Calculated properties

formula  space group  theory  result
cubic STO  Pm-3m  GGA-PBEsol  unit-cell volume 58.98 Å³; number of atoms in the cell 5
K2Zn3(SeO3)4  C2/c  r²SCAN  unit-cell volume (84 atoms) 1356 Å³; volume per atom 16.14 Å³
AuAgCs<sub>2</sub>Cl<sub>6</sub>  Fm-3m  GGA-PBEsol  unit-cell volume (40 atoms) 1048 Å³; volume per atom 26.19 Å³
Ni<sub>3</sub>IrGe<sub>2</sub>Si<sub>2</sub>  Pm  GGA-PBEsol  unit-cell volume (Z = 1) 105.0 Å³
PdZr<sub>2</sub>Hf  P4/mmm  PET-OMat-S (machine-learned potential)  unit-cell volume 82.38 Å³; number of atoms in the cell 4
In<sub>7</sub>AlCu<sub>4</sub>Fe<sub>2</sub>  C2  GGA-PBEsol  unit-cell volume 481.9 Å³; number of atoms in the cell 28
silver niobium oxide  Pm-3m  r²SCAN  unit-cell volume (5 atoms) 62.15 Å³
Pb<sub>3</sub>MgS<sub>4</sub>  Pm-3m  DFT-LDA  unit-cell volume (8 atoms) 184.8 Å³
MoY<sub>2</sub>O<sub>6</sub>  P2<sub>1</sub>2<sub>1</sub>2<sub>1</sub>  r²SCAN  unit-cell volume (72 atoms) 926.6 Å³
LuCsS<sub>2</sub>O<sub>8</sub>  P-3m1  r2SCAN+D3(BJ)-ATM  unit-cell volume 213.2 Å³; number of atoms in the cell 12; volume per atom 17.76 Å³
Pt7Sn  Fm-3m  LAK  unit-cell volume (Z = 4) 529.2 Å³; volume per atom 16.54 Å³
Ti5GeSb2  I4/mcm  r²SCAN  unit-cell volume 561.3 Å³; number of formula units Z 4; volume per atom 17.54 Å³
C<sub>15</sub>H<sub>14</sub>BrNO  P1  r2SCAN+rVV10  unit-cell volume (64 atoms) 623.4 Å³
ε-iron monosilicide  -  r²SCAN  unit-cell volume 87.84 Å³; number of formula units Z 4; volume per atom 10.98 Å³
silver(I) nitrate  R3c  SevenNet-0 (machine-learned potential)  unit-cell volume (hexagonal axes) 414.9 Å³; number of atoms in the cell 30
Co<sub>2</sub>AsPO<sub>8</sub>  P-1  r2SCAN+rVV10  unit-cell volume 117.3 Å³; number of formula units Z 1